trigonal Li6CdGa5 (P3m1) by SevenNet-0 (machine-learned potential) -> formation enthalpy -0.3 eV atom⁻¹